compound; symmetry; functional; remark; total magnetic moment [μB per formula unit]
monoclinic Ti2Si2O7; C2/m, #12; r²SCANh; -; 0.00
orthorhombic VMnCuO4; Cmcm, #63; DFT (r2SCAN); -; 0.00
KFeO3; Fd-3m; DFT-PBE; -; 3.0
monoclinic AlPd3PtNi3; C2/c, #15; DFT-PBEsol; another spin order may be lower; 1.68
trigonal GeRu2O6; P-31m, #162; HSEsol; another spin order may be lower; 4.00
orthorhombic NiMnBaSb2; F222, #22; DFT-PBEsol; another spin order may be lower; 3.34
trigonal SnOHBr; P31, #144; r²SCAN+rVV10; -; 0.00
trigonal Fe2BaGeSe6; P32, #145; DFT (r2SCAN); -; 0.00
LaMnCo2; Pmmn; DFT (r2SCAN); -; 6.15
orthorhombic In4IrBa; Pmma, #51; DFT (r2SCAN); -; 0.00
tetragonal Fe5B2Pb; I4/mcm, #140; DFT (r2SCAN); another spin order may be lower; 10.94
CaY3; P4/mmm; DFT (r2SCAN); -; 0.00
monoclinic Co4B3P; P21/m, #11; DFT (r2SCAN); -; 0.00
Mn3NiAs8; P2/m; DFT-PBE; another spin order may be lower; 2.06
trigonal ReMn2O6; P-31m, #162; DFT (r2SCAN); -; 0.00
hexagonal Sn2Ir2Sb; P63/mmc, #194; DFT (r2SCAN); -; 0.00
cubic ZrSr6Se8; Fm-3m, #225; r²SCAN+rVV10; -; 0.00
Tl5Cd2Cl12; C2/m; r²SCAN+rVV10; -; 0.98
rhombohedral Cd30RaS31; R-3, #148; DFT (r2SCAN); -; 0.00
cubic IrCu6O8Cl; Fm-3m, #225; r²SCAN+U; -; 0.00
full-Heusler SnMnNi2; -; DFT (r2SCAN); -; 4.39
cubic Cr3Ta3C; Fd-3m, #227; DFT (r2SCAN); -; 0.00
tetragonal NiTl3Cl5; I4/mcm, #140; DFT-PBE; -; 0.00
(As2)(As4S4); P-4m2; HSE06+D3; -; 0.00
rhombohedral RhFe3O6; R3, #146; DFT (r2SCAN); -; 5.0
tetragonal AlPt2Fe; P4/mmm, #123; DFT-PBE; other calculations of this phase find no net moment; 3.01
cubic VKCs2I6; Fm-3m, #225; DFT (r2SCAN); another spin order may be lower; 2.0
tetragonal MnNi3Y2Ge4; P-4m2, #115; DFT-PBEsol; other calculations of this phase find no net moment; 2.39
hexagonal AlZr; P-6m2, #187; DFT (r2SCAN); -; 0.00
orthorhombic Cr4OS3Cl4; Pmm2, #25; LDA+U; another spin order may be lower; 12.0
RhGeP; P21/c; DFT (r2SCAN); -; 0.00
MnV2O6; Pbcn; DFT (r2SCAN); -; 5.00